Computed values

Calculations on rhombohedral SiGe [R-3m] with GFN1-xTB (tight binding) yield a unit cell volume (hexagonal axes, 12 atoms) of 276.4 Å³. Calculations on RePtS3Se [P3m1] with rVV10 yield a unit cell volume of 118.7 Å³, a number of atoms in the cell of 6 and a volume per atom of 19.78 Å³.